Simulation summary

compound  space group  method  remark  result
Al3Ni2Nd  #191  r²SCAN  -  E<sub>hull</sub> 28 meV/atom; DOS at the Fermi level 0.56 per eV per atom; band-structure Sommerfeld coefficient γ<sub>band</sub> 7.86 mJ/(mol K²); mass per unit volume 5.81 g/cm^3
Ni<sub>4</sub>Rh<sub>7</sub>Ir intermetallic  P-1  r²SCAN  -  E<sub>hull</sub> 46 meV/atom; cohesion energy 5.28 eV/atom; DOS at the Fermi level 1.21 per eV per atom; band-structure Sommerfeld coefficient γ<sub>band</sub> 34.3 mJ/(mol K²); mass per unit volume 12.28 g/cm^3; ΔE<sub>f</sub> with SOC 0.034 eV/atom
hafnium zirconium cobalt arsenide (Hf<sub>3</sub>Zr<sub>3</sub>CoAs<sub>2</sub>)  P-62m  r²SCAN  -  E<sub>hull</sub> 0.0 meV/atom; cohesion energy 5.97 eV/atom; DOS at the Fermi level 0.67 per eV per atom; band-structure Sommerfeld coefficient γ<sub>band</sub> 14.22 mJ/(mol K²); mass per unit volume 9.88 g/cm^3; ΔE<sub>f</sub> with SOC -0.790 eV/atom
Sc<sub>4</sub>CoAg<sub>3</sub> intermetallic  P4/mmm  r²SCAN  -  E<sub>hull</sub> 12 meV/atom; cohesion energy 3.96 eV/atom; DOS at the Fermi level 0.66 per eV per atom; band-structure Sommerfeld coefficient γ<sub>band</sub> 12.48 mJ/(mol K²); mass per unit volume 6.19 g/cm^3
La<sub>8</sub>CoNiRu<sub>2</sub> intermetallic  P2/m  r²SCAN  -  E<sub>hull</sub> 60 meV/atom; cohesion energy 4.63 eV/atom; DOS at the Fermi level 0.71 per eV per atom; band-structure Sommerfeld coefficient γ<sub>band</sub> 20.0 mJ/(mol K²); mass per unit volume 6.28 g/cm^3
K2Pd3As  R-3m  r²SCAN  -  E<sub>hull</sub> 0.0 meV/atom; cohesion energy 3.15 eV/atom; DOS at the Fermi level 0.23 per eV per atom; band-structure Sommerfeld coefficient γ<sub>band</sub> 3.18 mJ/(mol K²); mass per unit volume 6.64 g/cm^3
Hf<sub>3</sub>Pd<sub>2</sub>Pt intermetallic  P2<sub>1</sub>/m  r²SCAN  -  E<sub>hull</sub> 5 meV/atom; cohesion energy 6.36 eV/atom; DOS at the Fermi level 0.62 per eV per atom; band-structure Sommerfeld coefficient γ<sub>band</sub> 8.76 mJ/(mol K²); mass per unit volume 14.08 g/cm^3; ΔE<sub>f</sub> with SOC -0.865 eV/atom
GaLa<sub>4</sub>SeS<sub>2</sub>  P2/m  r2SCAN+rVV10  -  E<sub>hull</sub> 47 meV/atom; cohesion energy 5.54 eV/atom; DOS at the Fermi level 0.50 per eV per atom; band-structure Sommerfeld coefficient γ<sub>band</sub> 9.44 mJ/(mol K²); mass per unit volume 5.81 g/cm^3
thallium cadmium chloride (Tl<sub>5</sub>Cd<sub>2</sub>Cl<sub>12</sub>)  C2/m  r2SCAN+rVV10  -  E<sub>hull</sub> 64 meV/atom; cohesion energy 2.75 eV/atom; DOS at the Fermi level 0.36 per eV per atom; band-structure Sommerfeld coefficient γ<sub>band</sub> 16.1 mJ/(mol K²); mass per unit volume 5.25 g/cm^3; ΔE<sub>f</sub> with SOC -1.120 eV/atom
lanthanum copper zinc germanide (La<sub>2</sub>CuZn<sub>4</sub>Ge<sub>3</sub>)  P-4m2  r²SCAN  -  E<sub>hull</sub> 40 meV/atom; cohesion energy 3.45 eV/atom; DOS at the Fermi level 0.17 per eV per atom; band-structure Sommerfeld coefficient γ<sub>band</sub> 4.1 mJ/(mol K²); mass per unit volume 7.15 g/cm^3
HfV<sub>2</sub>Pd<sub>9</sub> intermetallic  I4/mmm  r²SCAN  -  E<sub>hull</sub> 24 meV/atom; cohesion energy 4.84 eV/atom; DOS at the Fermi level 0.35 per eV per atom; band-structure Sommerfeld coefficient γ<sub>band</sub> 10.0 mJ/(mol K²); mass per unit volume 11.4 g/cm^3; ΔE<sub>f</sub> with SOC -0.453 eV/atom
AuSiTe  Pnma  r2SCAN+rVV10  -  E<sub>hull</sub> 73 meV/atom; cohesion energy 3.69 eV/atom; DOS at the Fermi level 0.19 per eV per atom; band-structure Sommerfeld coefficient γ<sub>band</sub> 1.32 mJ/(mol K²); mass per unit volume 7.53 g/cm^3; ΔE<sub>f</sub> with SOC 0.021 eV/atom
Y<sub>2</sub>Rh<sub>2</sub>Sn<sub>3</sub> intermetallic  C2/m  r²SCAN  -  E<sub>hull</sub> 73 meV/atom; cohesion energy 4.90 eV/atom; DOS at the Fermi level 0.56 per eV per atom; band-structure Sommerfeld coefficient γ<sub>band</sub> 9.31 mJ/(mol K²); mass per unit volume 8.11 g/cm^3; ΔE<sub>f</sub> with SOC -0.773 eV/atom
yttrium hafnium germanide (Y<sub>2</sub>Hf<sub>3</sub>Ge<sub>4</sub>)  P4<sub>1</sub>2<sub>1</sub>2  r²SCAN  -  E<sub>hull</sub> 0.0 meV/atom; cohesion energy 5.66 eV/atom; DOS at the Fermi level 0.58 per eV per atom; band-structure Sommerfeld coefficient γ<sub>band</sub> 12.24 mJ/(mol K²); mass per unit volume 9.07 g/cm^3; ΔE<sub>f</sub> with SOC -0.903 eV/atom
Ba5Zn2In  I4/mcm  r²SCAN  -  E<sub>hull</sub> 23 meV/atom; cohesion energy 2.19 eV/atom; DOS at the Fermi level 0.58 per eV per atom; band-structure Sommerfeld coefficient γ<sub>band</sub> 10.96 mJ/(mol K²); mass per unit volume 4.53 g/cm^3
Ba<sub>2</sub>PdZn<sub>6</sub> intermetallic  P-3m1  r²SCAN  -  E<sub>hull</sub> 133 meV/atom; cohesion energy 2.11 eV/atom; DOS at the Fermi level 0.54 per eV per atom; band-structure Sommerfeld coefficient γ<sub>band</sub> 11.52 mJ/(mol K²); mass per unit volume 6.16 g/cm^3
Sr<sub>2</sub>RhIr<sub>3</sub> intermetallic  R-3m  r²SCAN  -  E<sub>hull</sub> 30 meV/atom; cohesion energy 5.39 eV/atom; DOS at the Fermi level 0.73 per eV per atom; band-structure Sommerfeld coefficient γ<sub>band</sub> 10.32 mJ/(mol K²); mass per unit volume 12.45 g/cm^3; ΔE<sub>f</sub> with SOC -0.328 eV/atom
GdPt<sub>4</sub>In intermetallic  F-43m  r²SCAN  -  E<sub>hull</sub> 9 meV/atom; cohesion energy 5.72 eV/atom; DOS at the Fermi level 0.55 per eV per atom; band-structure Sommerfeld coefficient γ<sub>band</sub> 7.80 mJ/(mol K²); mass per unit volume 15.89 g/cm^3; ΔE<sub>f</sub> with SOC -0.839 eV/atom
SrZrRh<sub>2</sub> intermetallic  P4/mmm  r²SCAN  -  E<sub>hull</sub> 48 meV/atom; cohesion energy 5.18 eV/atom; DOS at the Fermi level 0.33 per eV per atom; band-structure Sommerfeld coefficient γ<sub>band</sub> 3.16 mJ/(mol K²); mass per unit volume 7.87 g/cm^3
scandium nickel sulfide (Sc<sub>7</sub>Ni<sub>2</sub>S<sub>2</sub>)  Imm2  r²SCAN  -  E<sub>hull</sub> 1 meV/atom; cohesion energy 4.90 eV/atom; DOS at the Fermi level 0.72 per eV per atom; band-structure Sommerfeld coefficient γ<sub>band</sub> 18.8 mJ/(mol K²); mass per unit volume 4.01 g/cm^3
Hf4NS5  C2/m  r²SCAN  -  E<sub>hull</sub> 89 meV/atom; cohesion energy 6.23 eV/atom; DOS at the Fermi level 0.22 per eV per atom; band-structure Sommerfeld coefficient γ<sub>band</sub> 5.1 mJ/(mol K²); mass per unit volume 7.99 g/cm^3; ΔE<sub>f</sub> with SOC -1.729 eV/atom
Li<sub>3</sub>Pd<sub>4</sub>Ga<sub>2</sub> intermetallic  P-3m1  r²SCAN  -  E<sub>hull</sub> 5 meV/atom; cohesion energy 3.62 eV/atom; DOS at the Fermi level 0.25 per eV per atom; band-structure Sommerfeld coefficient γ<sub>band</sub> 5.31 mJ/(mol K²); mass per unit volume 7.90 g/cm^3
scandium phosphide (Sc<sub>6</sub>P<sub>5</sub>)  C2/m  r²SCAN  -  E<sub>hull</sub> 24 meV/atom; cohesion energy 5.28 eV/atom; DOS at the Fermi level 0.25 per eV per atom; band-structure Sommerfeld coefficient γ<sub>band</sub> 6.6 mJ/(mol K²); mass per unit volume 3.19 g/cm^3
SrBi2ScO6  R3  r²SCAN  -  E<sub>hull</sub> 129 meV/atom; cohesion energy 4.92 eV/atom; DOS at the Fermi level 0.06 per eV per atom; band-structure Sommerfeld coefficient γ<sub>band</sub> 1.4 mJ/(mol K²); mass per unit volume 7.09 g/cm^3; ΔE<sub>f</sub> with SOC -2.076 eV/atom
Sc3Al2B2  Cmmm  r²SCAN  -  E<sub>hull</sub> 25 meV/atom; cohesion energy 5.16 eV/atom; DOS at the Fermi level 0.30 per eV per atom; band-structure Sommerfeld coefficient γ<sub>band</sub> 4.97 mJ/(mol K²); mass per unit volume 3.31 g/cm^3
Pr3Pt3Sb4  I-43d  r²SCAN  4f levels left out  E<sub>hull</sub> 38 meV/atom; DOS at the Fermi level 0.70 per eV per atom; band-structure Sommerfeld coefficient γ<sub>band</sub> 16.5 mJ/(mol K²); mass per unit volume 9.96 g/cm^3; ΔE<sub>f</sub> with SOC -1.127 eV/atom
CrPt<sub>12</sub>Ga<sub>3</sub> intermetallic  P4/mmm  r²SCAN  -  E<sub>hull</sub> 19 meV/atom; cohesion energy 5.44 eV/atom; DOS at the Fermi level 0.90 per eV per atom; band-structure Sommerfeld coefficient γ<sub>band</sub> 34.1 mJ/(mol K²); mass per unit volume 18.12 g/cm^3; ΔE<sub>f</sub> with SOC -0.399 eV/atom
IrZn intermetallic  P-6m2  r²SCAN  -  E<sub>hull</sub> 20 meV/atom; cohesion energy 4.52 eV/atom; DOS at the Fermi level 0.37 per eV per atom; band-structure Sommerfeld coefficient γ<sub>band</sub> 1.74 mJ/(mol K²); mass per unit volume 15.46 g/cm^3; ΔE<sub>f</sub> with SOC -0.220 eV/atom
Ti7In3  C2/m  r²SCAN  -  E<sub>hull</sub> 30 meV/atom; cohesion energy 4.18 eV/atom; DOS at the Fermi level 0.62 per eV per atom; band-structure Sommerfeld coefficient γ<sub>band</sub> 14.6 mJ/(mol K²); mass per unit volume 6.09 g/cm^3
La<sub>2</sub>Pd<sub>5</sub>Ga intermetallic  I4mm  r²SCAN  -  E<sub>hull</sub> 90 meV/atom; cohesion energy 4.69 eV/atom; DOS at the Fermi level 0.30 per eV per atom; band-structure Sommerfeld coefficient γ<sub>band</sub> 5.68 mJ/(mol K²); mass per unit volume 8.86 g/cm^3
Ba<sub>3</sub>CaAg<sub>4</sub> intermetallic  P4/mmm  r²SCAN  -  E<sub>hull</sub> 40 meV/atom; cohesion energy 2.70 eV/atom; DOS at the Fermi level 0.79 per eV per atom; band-structure Sommerfeld coefficient γ<sub>band</sub> 14.96 mJ/(mol K²); mass per unit volume 5.80 g/cm^3
ZrRh<sub>2</sub>Cu intermetallic  P4/mmm  r²SCAN  -  E<sub>hull</sub> 0.0 meV/atom; cohesion energy 5.77 eV/atom; DOS at the Fermi level 0.72 per eV per atom; band-structure Sommerfeld coefficient γ<sub>band</sub> 6.76 mJ/(mol K²); mass per unit volume 10.15 g/cm^3